First-principles data

We ran r2SCAN+DMFT at 300 K with a fixed double counting, paramagnetic on Mn2FeB2 (space group P4/mbm) (double counting: fixed, bands: r2scan, kelvin: 300) and found that its paramagnet's gap by DMFT is 0.0 eV, its paramagnet's largest lasting local moment along one axis by DMFT is 0.82 μB and its largest instantaneous local moment along one axis by DMFT is 2.09 μB.
When Al on Zn's site in ZnWN2 (space group P63/mmc) is calculated with HSE06 hybrid DFT (remark: further charges may be stable), the transition level above valence band (+1/0) is 0.96 eV and the transition level below conduction band (+1/0) is 0.00 eV.
When La3Cu4Zn7 (space group C2/m, no. 12) is calculated with r2SCAN meta-GGA, the states at the Fermi level per eV per atom of its element (La 5d) is 1.08, the states at the Fermi level per eV per atom of its element (La 4f) is 0.11, the states at the Fermi level per eV per atom of its element (Cu 3d) is 0.085 and the states at the Fermi level per eV per atom of its element (Zn 3d) is 0.008.
When p-type carriers in calcite CaCO3 (space group R-3c, no. 167) is calculated with r2SCAN with spin–orbit coupling, the Seebeck coefficient at 300 K (doping 1e+18 per cm³) is 760 μV/K, the Seebeck coefficient at 300 K (doping 1e+19 per cm³) is 562 μV/K, the Seebeck coefficient at 300 K (doping 1e+20 per cm³) is 365 μV/K and the Seebeck coefficient at 300 K (doping 1e+21 per cm³) is 176 μV/K.
When SnBrCl (space group Pnma) is calculated with r2SCAN+rVV10, the energy of formation is -1.0 eV per atom.
When PtSe (space group R-3m) is calculated with r2SCAN+rVV10, the electrons per atom (filled shells, Pt 5d) is 8.7, the band centre from the Fermi level (filled shells, Pt 5d) is -3.43 eV, the electrons per atom (filled shells, Se 4p) is 4.2 and the band centre from the Fermi level (filled shells, Se 4p) is -3.95 eV.
When SrAu2F8 (space group Pnnm) is calculated with r2SCAN meta-GGA, the hole mass (along c) is 7.8 m_e, the hole mass (along b) is 12 m_e and the hole mass (along a) is 41 m_e.
When Cs2RbIr3S6 (space group Cm) is calculated with HSE06 hybrid DFT, the energy of formation is -0.8 eV per atom.
When CuHfN2 (space group P3m1, no. 156) is calculated with DFT-LDA, the volume is 11 Å³ per atom.
We ran r2SCAN with spin–orbit coupling on K8ThMo6O24 (space group P-1, no. 2) and found that its valence spin splitting is 0.00 meV, its valence spin splitting coefficient α is 0.00 eV Å, its conduction spin splitting is 0.00 meV and its conduction spin splitting coefficient α is 0.00 eV Å.
When a substitutional germanium impurity at the carbon site (GeC) in Si2(CN2)N2 (space group Aea2, no. 41) is calculated with r2SCAN with HSE06 band edges (remark: further charges may be stable), the zero phonon line (electron capture at charge 0) is 2.98 eV, the relaxation energy (electron capture at charge 0) is 1.64 eV, the mean phonon energy (electron capture at charge 0) is 66 meV, the lower bound on the Huang Rhys factor (electron capture at charge 0) is 25.0, the classical barrier to nonradiative capture (electron capture at charge 0) is 0.28 eV and the emission peak if radiative (electron capture at charge 0) is 1.34 eV.
We ran r2SCAN+U on Mn(BF4)F (space group C2/c, no. 15) and found that its elastic constant (C46) is -1.5 GPa.
When ZrTi2Pd9 (space group P4/mmm, no. 123) is calculated with r2SCAN meta-GGA, the resistivity times mean free path along worst axis is 52.0 ×10⁻¹⁶ Ω m².
We ran r2SCAN meta-GGA on the (0 0 1) facet of Cu2BeSiS4 (space group I-42m, no. 121) (terminated by half a layer of Cu over 2 S, from the bulk band edges) and found that its surface ionization energy is 4.5 eV.
We ran r2SCAN meta-GGA on Zn2In (space group Fd-3m, no. 227) and found that its reflectance (450 nm) is 94 %, its reflectance (550 nm) is 95 %, its reflectance (633 nm) is 95 % and its reflectance (650 nm) is 95 %.
We ran r2SCAN+rVV10 on ordered Mg0.2Cd0.8Se (space group I-4, no. 82) (at 300 kelvin) and found that its cubic forces at classical thermal displacements percent of harmonic is 23, its four phonon percent of heat carrying phonons scattering is 22 and its tunnelling percent of conductivity is 3.
When a substitutional strontium impurity at the sodium site (SrNa) in NaPO3 (space group P-1, no. 2) (Wyckoff position 2i (0.42, 0.74, 0.7), at the chemical potential limit that most favours the defect) is calculated with r2SCAN with HSE06 band edges, the formation energy with Fermi level in mid gap is 0.71 eV.
We ran r2SCAN+U on Rb2NpI2Br4 (space group I4/mmm) and found that its field gradient Vzz (Rb) is 0.72 ×10²¹ V/m², its field gradient's asymmetry (Rb) is 0.00, its quadrupole coupling size (Rb) is 2.33 MHz, its highest NQR line (Rb) is 1.17 MHz, its field gradient Vzz (I) is 12.2 ×10²¹ V/m² and its field gradient's asymmetry (I) is 0.00.
We ran r2SCAN meta-GGA on Bi2AmO4I (space group P4/mmm) and found that its quadrupole coupling size (O) is 4.25 MHz, its highest NQR line (O) is 1.16 MHz, its field gradient Vzz (I) is 10.5 ×10²¹ V/m², its field gradient's asymmetry (I) is 0.00, its quadrupole coupling size (I) is 175 MHz and its highest NQR line (I) is 52.6 MHz.
When Ga4TiO8 (space group C2/m, no. 12) is calculated with DFT-LDA (remark: doubtful: it includes the strain energy of another functional's geometry), the energy of formation is -2.4 eV per atom.
When Y2Pt4AuSi3 (space group P-4m2, no. 115) is calculated with r2SCAN meta-GGA, the permittivity at 633 nm (ε1) is -5.1 and the permittivity at 633 nm (ε2) is 10.
When a cubic Pd (111)/rhombohedral ZnSnF6 (01-12) stack is calculated with r2SCAN+rVV10 (remark: this method failed a lab check: work of separation), the work of separation is 0.404 J/m².
We ran r2SCAN meta-GGA on LaSi3 (space group Cmcm, no. 63) and found that its reflectance (450 nm) is 52 %, its reflectance (550 nm) is 57 %, its reflectance (633 nm) is 57 % and its reflectance (650 nm) is 58 %.
When CsLi2F3 (space group I4/mmm, no. 139) is calculated with r2SCAN meta-GGA, the highest zone-centre vibration of the computed cell is 435.6 cm⁻¹.